Computed values

crystal & symmetry & system & theory & remark & result \\
\hline
barium ditelluride & I4/mcm, tetragonal & - & r²SCAN+rVV10 & - & gap slope with pressure -13.2 meV/GPa; computed gap slope with log volume 0.44 eV; computed least direct gap slope with log volume -0.40 eV; hydrostatic bulk modulus 33.2 GPa \\
Ruddlesden-Popper Ba2ZrO4 & I4/mmm & -3% biaxial strain in the (001) plane & RS-DDH+SOC & - & computed band gap 5.48 eV \\
Ge2 Nb1 Ni1 & P4/nmm, tetragonal & - & r2SCAN & - & largest spin moment within a sphere 0.44 μB \\
Bi1 Br1 O2 Sr1 & Cmcm, orthorhombic & bismuth vacancy (V$_\text{Bi}$), defect formation energy minimized over growth conditions & r²SCAN with HSE06 band edges & - & formation energy with Fermi level in mid gap 2.90 eV \\
huntite-type dysprosium aluminium borate & - & - & r2SCAN & - & shear modulus 91.5 GPa; Young's modulus 239 GPa; Poisson ratio 0.31; density 4.43 g/cm³; hydrostatic bulk modulus 197 GPa; universal anisotropy index 0.81 \\
C12HNF10 & C2 & - & r²SCAN+rVV10 & - & electron mass (at 12° from [10−1]) 0.56 m_e; electron mass (along b) 0.62 m_e; electron mass (at 23° from the normal to the ab plane) 0.78 m_e \\
Al1 B4 N4 P1 & R3m, rhombohedral & - & PET-OMat-S (machine-learned potential) & - & lowest optical phonon at the zone centre (negative if imaginary) 153.5 cm⁻¹ \\
amorphous As12Ge10Te78 & - & - & a learned potential & - & density 5.479 g/cm³; number density 28.497 atoms/nm³; mean coordination 2.540 \\
La5 Ni2 Sn1 & I4/mcm, tetragonal & - & r2SCAN & - & states at the Fermi level per eV per atom of its element (La 5d) 0.91; states at the Fermi level per eV per atom of its element (La 4f) 0.092; states at the Fermi level per eV per atom of its element (Ni 3d) 0.34; states at the Fermi level per eV per atom of its element (Sn 5s) 0.030; states at the Fermi level per eV per atom of its element (Sn 5p) 0.29 \\
amorphous Si$_{0.8}$Y$_{0.2}$O$_{1.63}$N$_{0.18}$ gate dielectric on GaN & - & - & r²SCAN with hybrid band edges & a learned potential made the glass; this method failed a lab check: barrier for electrons & electron barrier 3.188 eV \\
Br5 Ca4 P1 & C2/m, monoclinic & - & r²SCAN+rVV10 & - & bulk modulus 26 GPa \\
Ge1 Nb1 Ta1 & Fmmm, orthorhombic & - & HSE06 & - & computed band gap 0.00 eV \\